DFT results

| formula | symmetry | functional | max. local √⟨m_z²⟩ (DMFT) [μ_B] | largest dynamically screened local magnetic moment along a single axis in the paramagnetic phase (DMFT) [μ_B] |
|---|---|---|---|---|
| Ti2GeO6 | Ibam, #72 | r²SCAN+DMFT at 600 K, paramagnetic | 1.18 | 0.00 |